Calculated properties

Q: What does r2SCAN give for trigonal Sn<sub>2</sub>Rh<sub>3</sub>Sc [P-3m1, No. 164]?
A: The E<sub>f</sub> is -0.73 eV atom⁻¹.